{"formula": "sperrylite (PtAs₂)", "case": "As-site O (O_As), growth conditions giving the lowest defect formation energy", "xc": "r²SCAN with HSE06 band edges", "remark": "further charges may be stable", "defect formation energy at mid-gap [eV]": 1.32}
{"formula": "Sc2GeN", "sg": "R-3m", "xc": "r²SCAN", "absorptive part of the interband relative permittivity at 3 eV": 12, "absorptive part of the interband relative permittivity at 5 eV": 7.6}
{"formula": "C₁₈H₁₃Br", "sg": "P1̄", "xc": "r²SCAN+rVV10", "average volume per atom [Å3/atom]": 10.2}
{"formula": "GaAgSiSe₄", "sg": "I4̄", "case": "Se vacancy (V_Se)", "xc": "r²SCAN+rVV10 with HSE06 band edges", "(2+/0) level relative to the valence band maximum [eV]": 0.41, "(2+/0) level's depth below the conduction band minimum [eV]": 2.23, "(0/-) level relative to the valence band maximum [eV]": 1.49, "(0/-) level's depth below the conduction band minimum [eV]": 1.16, "(-/2-) level relative to the valence band maximum [eV]": 1.99, "(-/2-) level's depth below the conduction band minimum [eV]": 0.65}